{"formula": "silver copper sulfide (AgCuS)", "sg": "Cmcm", "case": "Se_S defect, 1 in 8", "xc": "DFT (PBEsol)", "theoretical highest occupied to lowest unoccupied eigenvalue gap [eV]": 0.130}